Calculated properties

Formula & Space group & Theory & Remark & Result \\
\hline
monoclinic tantalum niobium gold carbide (Ta7Nb2Au4C6) & P2/m & r2SCAN meta-GGA & - & volume of the conventional unit cell (Z = 2) 527.4 Å³; volume per atom 13.88 Å³ \\
orthorhombic Zr-Zn compound Zr2Zn3 & Fdd2 & r2SCAN meta-GGA & - & volume of the conventional unit cell 707.2 Å³; number of formula units Z 8; volume per atom 17.68 Å³ \\
rhombohedral Hf3S3Se2Te & R3 & r2SCAN+D3(BJ)-ATM+SOC & - & volume of the conventional unit cell (hexagonal axes) 679.1 Å³; number of formula units Z 3; volume per atom 25.15 Å³ \\
tetragonal In2GeS4 & I-4m2 & r2SCAN meta-GGA & - & volume of the conventional unit cell (Z = 2) 302.5 Å³; volume per atom 21.61 Å³ \\
SrIrBe & Imma & r2SCAN meta-GGA & - & volume of the conventional unit cell 212.5 Å³; number of formula units Z 4; volume per atom 17.71 Å³ \\
SrTc2O8 & I-4 & DFT (PBE) & - & volume of the conventional unit cell (22 atoms) 380.8 Å³ \\
monoclinic As2P & C2/m & r2SCAN+rVV10 & - & volume of the conventional unit cell 308.2 Å³; number of formula units Z 4 \\
ZnO & P4/nmm & DFT-LDA & doubtful: it relaxed to a cell whose proportions differ from the given one's by over 8% & volume of the conventional unit cell 41.53 Å³; number of atoms in the cell 4 \\